r2SCAN+rVV10 predicts that Ag2HgAuCl6 (space group P1) has an n-type DOS effective mass of 10 m_0, an effective density of states at the conduction band edge at 300 K of 8e+20 cm^-3, an energy offset of the next same-spin conduction band of 0.73 eV, an effective mass of holes of 10 m_0, a valence band DOS mass of 13 m_0 and a valence-band effective DOS at 300 K of 1.2e+21 cm^-3.

r2SCAN+rVV10 gives C3H9B3Cl9N3Si3 (space group R3c) a calculated band gap of 5.45 eV.